Computed values

r²SCAN+rVV10 run on C16H11ClN2OS2 (space group P-1) finished: energy spacing of the two uppermost valence bands = 0.06 eV
r²SCAN+rVV10 run on C18H20O4 (space group P-1) finished: energy spacing of the two uppermost valence bands = 0.00 eV
r²SCAN+U run on Pb5Ti5O14 (space group P1) finished: energy spacing of the two uppermost valence bands = 2.09 eV
DFT (r2SCAN) run on B2SeS2 (space group I41md) finished: energy spacing of the two uppermost valence bands = 0.00 eV
r²SCAN+rVV10 run on K3TeF (space group Pm-3m) finished: energy spacing of the two uppermost valence bands = 0.00 eV
r²SCAN+rVV10 run on Cs3Ca2CdBr9 (space group P-3m1) finished: energy spacing of the two uppermost valence bands = 0.00 eV
DFT (r2SCAN) run on CaTaO2N (space group P21/c) finished: energy spacing of the two uppermost valence bands = 0.00 eV
r²SCAN+rVV10 run on CsLiSiAs2 (space group Cmme) finished: energy spacing of the two uppermost valence bands = 0.43 eV
r²SCAN+rVV10 run on CsAg2IBr2 (space group P21/m) finished: energy spacing of the two uppermost valence bands = 0.12 eV
r²SCAN+rVV10 run on CsPbI2Br (space group I4/mcm) finished: energy spacing of the two uppermost valence bands = 1.08 eV
DFT (r2SCAN) run on Pb2O3 (space group Pmn21) finished: energy spacing of the two uppermost valence bands = 0.00 eV
DFT (r2SCAN) run on colquiriite-type LiCaGaF6 finished: energy spacing of the two uppermost valence bands = 0.00 eV
r²SCAN+rVV10 run on C3H2F3N (space group P212121) finished: energy spacing of the two uppermost valence bands = 0.00 eV
r²SCAN+rVV10 run on Rb3NaCe3S8 (space group R-3m) finished: energy spacing of the two uppermost valence bands = 0.00 eV
DFT (r2SCAN) run on NdP3O9·3H2O (space group P-6) finished: energy spacing of the two uppermost valence bands = 0.09 eV
r²SCAN+rVV10 run on C10H9ClN4S (space group P-1) finished: energy spacing of the two uppermost valence bands = 0.09 eV
DFT (r2SCAN) run on PbBiO2Cl (space group Cmcm) finished: energy spacing of the two uppermost valence bands = 0.00 eV
r²SCAN+rVV10 run on Rb3K3Se4S2 (space group P-62m) finished: energy spacing of the two uppermost valence bands = 0.00 eV
r²SCAN+rVV10 run on SrBi2O4 (space group R-3m) finished: energy spacing of the two uppermost valence bands = 0.00 eV
r²SCAN+rVV10 run on KNaLaCl5 (space group C2/c) finished: energy spacing of the two uppermost valence bands = 0.02 eV
DFT (r2SCAN) run on HfTaN3 (space group Pnma) finished: energy spacing of the two uppermost valence bands = 0.56 eV
DFT (r2SCAN) run on Sr3Hf2O7 (space group Ccce) finished: energy spacing of the two uppermost valence bands = 0.00 eV
DFT (r2SCAN) run on PN2H (space group P2/c) finished: energy spacing of the two uppermost valence bands = 0.28 eV
r²SCAN+rVV10 run on Rb5AuBr4 (space group I4/mmm) finished: energy spacing of the two uppermost valence bands = 0.93 eV
DFT (r2SCAN) run on BaGaF5 (space group C2/c) finished: energy spacing of the two uppermost valence bands = 0.03 eV
r²SCAN+rVV10 run on LaAgTe2 (space group P-421m) finished: energy spacing of the two uppermost valence bands = 0.19 eV
DFT (r2SCAN) run on Rb4ThO4 (space group C2/m) finished: energy spacing of the two uppermost valence bands = 0.27 eV
DFT (r2SCAN) run on Er2Ti2O7 (space group Fd-3m) finished: energy spacing of the two uppermost valence bands = 0.00 eV
r²SCAN+rVV10 run on Rb2TiBr6 (space group Fm-3m) finished: energy spacing of the two uppermost valence bands = 0.00 eV
DFT (r2SCAN) run on Sr2YAgS4 (space group P2/m) finished: energy spacing of the two uppermost valence bands = 0.34 eV
r²SCAN+rVV10 run on Ca3Bi2 (space group P-3m1) finished: energy spacing of the two uppermost valence bands = 0.84 eV
r²SCAN+rVV10 run on C12H17BO4S (space group P-1) finished: energy spacing of the two uppermost valence bands = 0.00 eV